Computed values

compound & symmetry & method & energy above the convex hull [meV/atom] & cohesive energy [eV/atom] & mass density [g/cm3] \\
\hline
Cs₃LiTi₇O₁₆ & No. 1 & DFT-r2SCAN & 0.0 & 6.13 & 4.28 \\